Calculated properties

r2SCAN gives VNb₂C₂ [C2/m] an electrical resistivity at 300 K of 26.3 micro-ohm cm.
r2SCAN gives MgZn2-type CdCu₂ an electrical resistivity at 300 K of 6.9 micro-ohm cm.
PBEsol predicts that Zr₄CN₂ [I4̄m2] has an electrical resistivity at 300 K of 40.1 micro-ohm cm.
r2SCAN gives V₂CP MAX phase [P6₃/mmc] an electrical resistivity at 300 K of 19.0 micro-ohm cm.
PBEsol+SOC predicts that C15 Mg₂Th has an electrical resistivity at 300 K of 55.0 micro-ohm cm.
r2SCAN gives MoZrN₂ [P6̄] (remark: doubtful) an electrical resistivity at 300 K of 47.0 micro-ohm cm.
r2SCAN predicts that Ag₃O [P3̄1m] has an electrical resistivity at 300 K of 56.3 micro-ohm cm.
PBEsol gives Zn₂RhCa [R3m] an electrical resistivity at 300 K of 27.7 micro-ohm cm.
PBEsol gives Sc₃S₄ [I4/mmm] (+1.6% biaxial strain parallel to (100), zero out-of-plane strain) an electrical resistivity at 300 K of 26.6 micro-ohm cm.
PBEsol gives NiCu2 [P-3m1] an electrical resistivity at 300 K of 2.9 micro-ohm cm.
r2SCAN predicts that LaGe5 [Immm] has an electrical resistivity at 300 K of 37.0 micro-ohm cm.
r2SCAN predicts that CuHfSi₂ [P4/nmm] has an electrical resistivity at 300 K of 20.0 micro-ohm cm.
r2SCAN predicts that PtSi2 [Pnnm] has an electrical resistivity at 300 K of 27.0 micro-ohm cm.
PBEsol predicts that CuTi₂ZrO [I4/mcm] (fixed ZrTi₂PdO cell) has an electrical resistivity at 300 K of 75.2 micro-ohm cm.
PBEsol gives ZnPtTi [Cmcm] (fixed HfPtZn cell) an electrical resistivity at 300 K of 72.6 micro-ohm cm.
r2SCAN gives CuPt₂Sr₂ [Immm] an electrical resistivity at 300 K of 12.8 micro-ohm cm.
r2SCAN gives Al₂GaCuSc₃Ge₂ [Amm2] an electrical resistivity at 300 K of 34.1 micro-ohm cm.
PBEsol predicts that In₄CuNi [I422] has an electrical resistivity at 300 K of 9.7 micro-ohm cm.
r2SCAN gives Zr₆CO₂ [P3̄1m] (remark: doubtful) an electrical resistivity at 300 K of 140.8 micro-ohm cm.
r2SCAN gives Ti₃AgS₆ [P3̄1c] an electrical resistivity at 300 K of 100.0 micro-ohm cm.
PBEsol predicts that RhTi₅ [P4/mmm] has an electrical resistivity at 300 K of 66.2 micro-ohm cm.
PBEsol gives AlZr₂C MAX phase [P6₃/mmc] an electrical resistivity at 300 K of 19.3 micro-ohm cm.
PBEsol predicts that AgAl6 [C2/m] has an electrical resistivity at 300 K of 6.4 micro-ohm cm.
r2SCAN gives ordered ScAs₀.₂₅P₀.₇₅ [Cmmm] an electrical resistivity at 300 K of 18.0 micro-ohm cm.
PBEsol predicts that TaNbW2 [Fm-3m] has an electrical resistivity at 300 K of 4.6 micro-ohm cm.
r2SCAN predicts that Mo4InB2P [P-6m2] has an electrical resistivity at 300 K of 31.0 micro-ohm cm.
PBEsol predicts that CuNb₂Si₂ [Immm] has an electrical resistivity at 300 K of 23.8 micro-ohm cm.
PBEsol gives V₃Ta₄ [P6/mmm] an electrical resistivity at 300 K of 62.8 micro-ohm cm.
r2SCAN predicts that AlB2-type niobium diboride has an electrical resistivity at 300 K of 10.0 micro-ohm cm. In experiments on NbB2 (P6/mmm), the resistivity is 32 μΩ cm (300 K).
PBEsol predicts that Ti₃MgC [Pm3̄m] has an electrical resistivity at 300 K of 34.2 micro-ohm cm.
r2SCAN predicts that Ni2Zn11 [I-43m] has an electrical resistivity at 300 K of 8.8 micro-ohm cm.
r2SCAN gives Cu₄TaMg [F4̄3m] an electrical resistivity at 300 K of 36.5 micro-ohm cm.